Calculated properties

HSE06 hybrid DFT gives MgCoSi2O6 (Pbca) a calculated minimum vertical gap between the valence and conduction bands of 4.97 eV.

r2SCAN meta-GGA predicts that tetragonal AlMn2V (No. 123) has a worst-axis ρ0λ of 14.4 ×10⁻¹⁶ Ω m² and a spin polarization of the current of 62 %.

r2SCAN meta-GGA predicts that Pd5Cu2Ag2 (P-1) has a CIE L* of 82, a color coordinate a* of 1, a b* (CIELAB color) of 5 and a C* (CIELAB color) of 5.

r2SCAN meta-GGA predicts that cubic Ca2Nb2O7 (No. 227) has an avg. Bader charge (Ca) of 1.61 e, an avg. Bader charge (Nb) of 2.93 e and an avg. Bader charge (O) of -1.30 e.

r²SCAN + SOC predicts that n-type carriers in cubic AuCdSb (No. 216) (remark: The undoped crystal's own electrons and holes change the coefficient by 10 μV/K or more up to 10²¹ per cm³ at 300 K, up to 10²¹ at 600 K and up to 10²¹ at 900 K, and the second set's often at heavier doping and lower temperature too. Those values, of which some even have their sign reversed, hang on the overlap, and on giving electrons and holes the same relaxation time. r2SCAN can close a real gap. HSE06 gives these bands no gap) has a S (600 K, doping 1e+18 cm⁻³) of 2 μV K⁻¹, a S (600 K, doping 1e+19 cm⁻³) of 2 μV K⁻¹, a S (600 K, doping 1e+20 cm⁻³) of 1 μV K⁻¹ and a S (600 K, doping 1e+21 cm⁻³) of -3 μV K⁻¹.

r2SCAN meta-GGA predicts that cubic ordered Sr0.25Ca0.75Te (No. 221) has a mean atomic volume of 34 Å³ per atom.

MACE-MPA-0 (machine-learned potential) gives SiGe9 (I-4m2) a G_VRH of 43.28 GPa, a Hill Young's modulus EH of 108.9 GPa, an elastic modulus C11 of 140.8 GPa, an elastic modulus C12 of 29.57 GPa, an elastic modulus C13 of 54.87 GPa and an elastic modulus C33 of 116.0 GPa.

r2SCAN meta-GGA gives orthorhombic ClF2Gd (No. 63) a 300 K effective density of valence-band states NV of 3.5e+20 cm⁻³, a separation of the two highest valence bands in the VBM spin channel of 0.52 eV and an energy separation between the spin-up and spin-down valence-band maxima of 0.04 eV.

DFT (PBEsol) predicts that trigonal ordered Sn2CdS1.5Te1.5 (No. 156) (on the lattice of Sn4Ge2S3Te3) has a mean density of states in a window of roughly ±0.4 eV centred on EF of 0.167 states/eV per atom.

r2SCAN meta-GGA predicts that tetragonal Al2FeTi2 (No. 141) has an imaginary part of the interband dielectric function at 3 eV of 18 and an imaginary part of the interband dielectric function at 5 eV of 6.2.

r2SCAN meta-GGA gives LaMg2Ga6 (Immm) a G of 34.5 GPa, a Young's modulus of elasticity of 87.8 GPa, a negative ratio of transverse to axial strain of 0.27, a crystal density of 5.45 g/cm^3, a modulus of hydrostatic compression of 64.0 GPa and an AU of 0.43.

r²SCAN+U predicts that triclinic CoHO5PZn (No. 2) has an elastic constant C11 of 131 GPa, an elastic constant C12 of 39.1 GPa, an elastic constant C13 of 38.9 GPa, an elastic constant C22 of 143 GPa, an elastic constant C23 of 31.6 GPa and an elastic constant C33 of 77.7 GPa.

HSE06 + SOC predicts that orthorhombic TiNiSi (Pnma) has an intrinsic electrical conductivity in the c direction divided by the relaxation time at 300 K of 14 ×10¹⁸ per Ω m s, an intrinsic electrical conductivity in the c direction divided by the relaxation time at 600 K of 21 ×10¹⁸ per Ω m s and an intrinsic electrical conductivity in the c direction divided by the relaxation time at 900 K of 28 ×10¹⁸ per Ω m s.

r2SCAN meta-GGA predicts that orthorhombic AuHfNZr (No. 63) has a 5d-projected local density of states at the Fermi level per eV per hafnium atom of 0.30, a 4d-projected local density of states at the Fermi level per eV per zirconium atom of 0.52, a 5d-projected local density of states at the Fermi level per eV per gold atom of 0.049 and a 2p-projected local density of states at the Fermi level per eV per nitrogen atom of 0.055.

DFT-LDA gives ε-FeSi (No. 198) (-4.5% biaxial strain in the (110) plane) a mean atomic volume of 10 Å³ per atom.

DFT (PBEsol) predicts that CuSi2P3 (Imm2) (at 9 GPa) has a calculated Eg of 0.0 eV.